Computed values

Task: estimate the HISS result for ScPt2Zn (I4/mmm) (ε_[100] = -2.25%, uniaxial).
Answer: electronic DOS in a window of about ±0.2 eV centered on the Fermi energy 0.226 states/eV per atom, mean magnitude of the group velocity on the Fermi surface 9.518 10⁵ m/s, energy difference ΔE with respect to the unstrained lattice 3.622 meV atom⁻¹ and uniaxial stress (+ tensile, − compressive) -3.208 GPa

Task: estimate the r²SCAN result for BaMg2Cu2 (I4/mmm) (+0.75% uniaxial strain along [001]).
Answer: electronic DOS in a window of about ±0.2 eV centered on the Fermi energy 0.538 states/eV per atom

Task: estimate the r²SCAN result for TaNb5 (Cmmm).
Answer: electronic DOS in a window of about ±0.2 eV centered on the Fermi energy 1.405 states/eV per atom, direction-averaged Drude plasma frequency 8.243 eV and direction-averaged ρλ 4.500 10⁻¹⁶ Ω m²

Task: estimate the r²SCAN result for CuCoP (F-43m) (remark: doubtful: a missing or small moment may come from starting with too little spin, or none).
Answer: electronic DOS in a window of about ±0.2 eV centered on the Fermi energy 0.774 states/eV per atom and mean magnitude of the group velocity on the Fermi surface 4.668 10⁵ m/s

Q: What does HISS give for a La4SbSe2S(110) slab (Imma) (9.1 Å thick)?
A: The electronic DOS in a window of about ±0.2 eV centered on the Fermi energy is 0.335 states/eV per atom.

Task: estimate the DFT-LDA result for Cu3Ni (P63/mmc).
Answer: electronic DOS in a window of about ±0.2 eV centered on the Fermi energy 0.468 states/eV per atom

Q: What does r²SCAN+D3(BJ)-ATM give for Mg4GaSn (P4/mmm)?
A: The electronic DOS in a window of about ±0.2 eV centered on the Fermi energy is 0.346 states/eV per atom.

Q: What does LDA (VWN) give for Zr3Fe2Cu (Cmmm)?
A: The electronic DOS in a window of about ±0.2 eV centered on the Fermi energy is 0.731 states/eV per atom.

Q: What does r²SCAN give for Nb2Se3 (P21/m) (ε_biax = +1.2% in the (100) plane)?
A: The electronic DOS in a window of about ±0.2 eV centered on the Fermi energy is 0.475 states/eV per atom, the energy difference ΔE with respect to the unstrained lattice is 2.692 meV atom⁻¹ and the average in-plane stress (tensile positive) is 1.714 GPa.

Task: estimate the v2-sregTM result for V4Pt (R-3m).
Answer: electronic DOS in a window of about ±0.2 eV centered on the Fermi energy 1.018 states/eV per atom

Task: estimate the HSE result for Al2Ga2P2NSb (Pmm2).
Answer: electronic DOS in a window of about ±0.2 eV centered on the Fermi energy 0.053 states/eV per atom, Hill shear modulus 51.29 GPa, VRH Young's modulus 128.7 GPa, isotropic Poisson ratio (VRH) 0.255, isotropic aggregate VP 6.059 km/s and aggregate shear-wave velocity VS 3.475 km/s

Task: estimate the MS2 result for orthorhombic WP2 (+2% biaxial (100) strain at constant perpendicular cell length).
Answer: electronic DOS in a window of about ±0.2 eV centered on the Fermi energy 0.175 states/eV per atom